Within r²SCAN+U, V$_{4}$Zn$_{3}$CaO$_{12}$ (P$\bar{1}$, No. 2) is found to have a Curie temperature of 111 K, a T$_{MF}$ of 150 K, a Curie-Weiss temperature θ$_{CW}$ of 140 K, a total magnon bandwidth W$_{mag}$ of 144 meV, a magnon stiffness constant D of 200 meV Å² and a micromagnetic exchange constant of 1.6 pJ/m. Within r²SCAN+U, W$_{2}$CrYO$_{8}$ (P2/c, No. 13) is found to have a Curie temperature of 108 K, a T$_{MF}$ of 185 K, a Curie-Weiss temperature θ$_{CW}$ of 131 K, a total magnon bandwidth W$_{mag}$ of 116 meV, a magnon stiffness constant D of 86 meV Å² and a micromagnetic exchange constant of 1.2 pJ/m. Within r²SCAN+U, NiNaP$_{3}$O$_{9}$ (R3, No. 146) is found to have a Curie temperature of 1.4 K, a T$_{MF}$ of 2.1 K, a Curie-Weiss temperature θ$_{CW}$ of 2.1 K, a total magnon bandwidth W$_{mag}$ of 1.3 meV, a magnon stiffness constant D of 2.3 meV Å² and a micromagnetic exchange constant of 0.01 pJ/m. RhSc$_{6}$Sb$_{2}$ (P$\bar{6}$2m, No. 189) was studied in r2SCAN, where its Curie temperature equals 243 K, its T$_{MF}$ equals 321 K, its Curie-Weiss temperature θ$_{CW}$ equals 321 K and its total magnon bandwidth W$_{mag}$ equals 230 meV. AlCr<sub>2</sub>S<sub>6</sub>Sc (R3, rhombohedral) was studied in r2SCAN, where its Curie temperature equals 69 K, its T$_{MF}$ equals 107 K, its Curie-Weiss temperature θ$_{CW}$ equals 107 K, its total magnon bandwidth W$_{mag}$ equals 41 meV, its magnon stiffness constant D equals 46 meV Å² and its micromagnetic exchange constant equals 0.61 pJ/m. Within r2SCAN, Y4GaBi (C2/c) is found to have a Curie temperature of 283 K, a T$_{MF}$ of 477 K, a Curie-Weiss temperature θ$_{CW}$ of 477 K and a total magnon bandwidth W$_{mag}$ of 667 meV. Eu$_{2}$CN$_{2}$Br$_{2}$ (C2/m, No. 12) was studied in r²SCAN+U, where its Curie temperature equals 9.1 K, its T$_{MF}$ equals 12 K, its Curie-Weiss temperature θ$_{CW}$ equals 12 K and its total magnon bandwidth W$_{mag}$ equals 1.3 meV. Within r²SCAN+U, YBiCr2O8 (F222) is found to have a Curie temperature of 59 K, a T$_{MF}$ of 81 K, a Curie-Weiss temperature θ$_{CW}$ of 80 K, a total magnon bandwidth W$_{mag}$ of 77 meV, a magnon stiffness constant D of 159 meV Å² and a micromagnetic exchange constant of 0.78 pJ/m. ScYGe (P$\bar{6}$2m, No. 189) was studied in r2SCAN, where its Curie temperature equals 913 K, its T$_{MF}$ equals 1340 K, its Curie-Weiss temperature θ$_{CW}$ equals 1330 K and its total magnon bandwidth W$_{mag}$ equals 1160 meV. Within r2SCAN, IrK$_{2}$Cs$_{3}$O$_{6}$ (C2/m, No. 12) is found to have a Curie temperature of 64 K, a T$_{MF}$ of 94 K, a Curie-Weiss temperature θ$_{CW}$ of 94 K and a total magnon bandwidth W$_{mag}$ of 51 meV. Within r²SCAN+U, AgMnF4 (P21/c) is found to have a Curie temperature of 20 K, a T$_{MF}$ of 34 K, a Curie-Weiss temperature θ$_{CW}$ of 34 K, a total magnon bandwidth W$_{mag}$ of 8.5 meV, a magnon stiffness constant D of 8.5 meV Å² and a micromagnetic exchange constant of 0.17 pJ/m. Within r²SCAN+U, Cr$_{2}$Y$_{2}$O$_{7}$ (I4$_{1}$/a, No. 88) is found to have a Curie temperature of 188 K, a T$_{MF}$ of 268 K, a Curie-Weiss temperature θ$_{CW}$ of 268 K, a total magnon bandwidth W$_{mag}$ of 95 meV, a magnon stiffness constant D of 171 meV Å² and a micromagnetic exchange constant of 2.2 pJ/m.